Computed values

At the r²SCAN level, MnFe3Pt12 in P4/mmm shows a resistivity times mean free path along worst axis of 14.1 ×10⁻¹⁶ Ω m² and a spin polarisation of current of 3 %.
According to r2SCAN+U, Ni2CoV3(PO4)6 in R3 has a calculated band gap of 0.58 eV.
At the r2SCAN+rVV10 level, tin gallium silicon oxide glass (Ga/(Sn+Ga+Si) = 0.25, Si/(Sn+Ga+Si) = 0.2) (remark: a learned potential made the glass) shows a density of 5.50 g/cm³.
According to r2SCAN+U, Rb4Fe3F12 in C2/m has a net magnetic moment of 0.32 μB/atom.
At the r²SCAN level, YBiHgO4 in C2/m shows a mean Bader basin volume (Y) of 12.5 Å³, a mean Bader basin volume (Bi) of 18.0 Å³, a mean Bader basin volume (Hg) of 23.0 Å³ and a mean Bader basin volume (O) of 14.2 Å³.
At the HSE06 level, Be on Ga's site next to Cu on Ga's site in zinc-blende GaAs in F-43m shows a binding energy (positive if they attract) (Be_Ga(-1) + Cu_Ga(0) + h⁺ → Be_Ga–Cu_Ga(0)) of 0.04 eV, a binding energy (positive if they attract) (Be_Ga(-1) + Cu_Ga(0) → Be_Ga–Cu_Ga(-1)) of -0.07 eV, a binding energy (positive if they attract) (Be_Ga(-1) + Cu_Ga(-1) → Be_Ga–Cu_Ga(-2)) of -0.26 eV and a binding energy (positive if they attract) (Be_Ga(-1) + Cu_Ga(-2) → Be_Ga–Cu_Ga(-3)) of -0.58 eV.
At the r²SCAN level, a (001) slab of AlTi2O5 in Cmcm (terminated by half a layer of AlO, with O beneath) shows a moment within spheres of topmost atoms (Ti) of 0.28 μB.
At the r²SCAN level, BiFeSe in P21/c shows a mean Bader basin volume (Bi) of 27.8 Å³, a mean Bader basin volume (Fe) of 12.9 Å³ and a mean Bader basin volume (Se) of 25.3 Å³.
According to PET-OMat-S (machine-learned potential), TiCo4Cu3 in I4/mmm has a formation energy of 0.02 eV/atom.
At the r2SCAN+rVV10 level, FrIBr6 in C2/m shows an energy above hull of 57 meV/atom, a density of 4.37 g/cm³ and a formation energy with spin-orbit coupling of -0.510 eV/atom.
At the r²SCAN level, Y3ZrS6 in R-3 shows a shear modulus of 23.9 GPa, a Young's modulus of 64.4 GPa, a Poisson ratio of 0.35, a density of 3.69 g/cm³, a hydrostatic bulk modulus of 70.6 GPa and a universal anisotropy index of 0.27.
According to r2SCAN+D3, amorphous Ge24Sb24Te52 (remark: a learned potential made the glass) has a formation energy of 0.029 eV/atom.